C4 Nb2 V1 W1 (Cm) by DFT (PBEsol) → unit cell volume (Z = 2) 168.4 Å³
Ga1 La2 Ni1 (R3m) by MACE-MPA-0 (machine-learned potential) (remark: doubtful: it relaxed to a cell whose proportions differ from the given one's by over 8%) → cell volume (hexagonal axes, Z = 3) 282.8 Å³, volume per atom 23.57 Å³
Ga2 In1 Ni3 (P6/mmm) by DFT (PBEsol) → cell volume V (6 atoms) 87.78 Å³, volume per atom 14.63 Å³
Ag1 Al4 Cu1 (P3m1) by DFT (PBEsol) → volume of the conventional unit cell 92.20 Å³, number of formula units Z 1
ordered In0.75Ga0.25Te0.5Se0.25S0.25 (Cm) by DFT-LDA → unit cell volume 480.9 Å³, number of atoms in the cell 16
Pt5 W1 (R32) by PET-MAD-S 1.6 (machine-learned potential) → cell volume (hexagonal axes) 276.0 Å³, number of atoms in the cell 18
Au1 Rb1 (Pm-3m) by PET-OMAD-S (machine-learned potential) → unit-cell volume 65.59 Å³, number of formula units Z 1
ordered In0.5Ga0.5Sb (Pmc21) by PET-MAD-S 1.6 (machine-learned potential) → cell volume V 255.0 Å³, number of atoms in the cell 8